Simulation summary

La<sub>8</sub>ZnSi<sub>2</sub> (C2/m) by DFT-r2SCAN => elastic constant (C44) 28.3 GPa, elastic constant (C55) 7.1 GPa, elastic constant (C66) 22.7 GPa, elastic constant (C15) -8.1 GPa, elastic constant (C25) -0.6 GPa, elastic constant (C35) 3.7 GPa
ZnMnTe<sub>2</sub> (P-4m2), at 300 kelvin by r2SCAN+rVV10 => frequency below which heat is carried in 100 nm grains (50%) 44 cm-1, frequency below which heat is carried in 100 nm grains (90%) 92 cm-1